r²SCAN gives zincblende MgS a work of adhesion to Mg(0001) by r2SCAN of 0.42 J/m², an energy of the interface with Mg(0001) by r2SCAN of 0.86 J/m² and a wetting ratio with Mg(0001) by r2SCAN of 0.345.